DFT results

monoclinic EuTaO₄ in P2/c, No. 13 / r2SCAN / one-dimensional rms displacement of Eu atoms at 0 K 0.030 angstrom / one-dimensional rms displacement of Ta atoms at 0 K 0.027 angstrom / one-dimensional rms displacement of O atoms at 0 K 0.055 angstrom
orthorhombic ZnBeTe₂ in Pmc2₁, No. 26 / r²SCAN+rVV10 / one-dimensional rms displacement of Zn atoms at 0 K 0.048 angstrom / one-dimensional rms displacement of Be atoms at 0 K 0.071 angstrom / one-dimensional rms displacement of Te atoms at 0 K 0.038 angstrom
tetragonal Tl₄HgBr₆ in P4/mnc, No. 128 / r²SCAN+rVV10 / one-dimensional rms displacement of Tl atoms at 0 K 0.049 angstrom / one-dimensional rms displacement of Hg atoms at 0 K 0.048 angstrom / one-dimensional rms displacement of Br atoms at 0 K 0.054 angstrom
tetragonal Ba₂NiO₄ in I4/mmm, No. 139 / r²SCAN+U / one-dimensional rms displacement of Ba atoms at 0 K 0.035 angstrom / one-dimensional rms displacement of Ni atoms at 0 K 0.038 angstrom / one-dimensional rms displacement of O atoms at 0 K 0.061 angstrom
triclinic BaCrP₂O₇ in P-1, No. 2 / r²SCAN+U / one-dimensional rms displacement of Ba atoms at 0 K 0.039 angstrom / one-dimensional rms displacement of Cr atoms at 0 K 0.045 angstrom / one-dimensional rms displacement of P atoms at 0 K 0.042 angstrom / one-dimensional rms displacement of O atoms at 0 K 0.060 angstrom
K2MgV2O7 in P42/mnm / r2SCAN / one-dimensional rms displacement of K atoms at 0 K 0.068 angstrom / one-dimensional rms displacement of Mg atoms at 0 K 0.056 angstrom / one-dimensional rms displacement of V atoms at 0 K 0.043 angstrom / one-dimensional rms displacement of O atoms at 0 K 0.069 angstrom
cubic TmH₂ in Fm-3m, No. 225 / r2SCAN / one-dimensional rms displacement of Tm atoms at 0 K 0.031 angstrom / one-dimensional rms displacement of H atoms at 0 K 0.126 angstrom
rhombohedral K₆Na₂MnW₆O₂₄·12H₂O in R-3m, No. 166 / r²SCAN+U / one-dimensional rms displacement of K atoms at 0 K 0.064 angstrom / one-dimensional rms displacement of Na atoms at 0 K 0.069 angstrom / one-dimensional rms displacement of Mn atoms at 0 K 0.038 angstrom / one-dimensional rms displacement of W atoms at 0 K 0.033 angstrom / one-dimensional rms displacement of O atoms at 0 K 0.067 angstrom / one-dimensional rms displacement of H atoms at 0 K 0.144 angstrom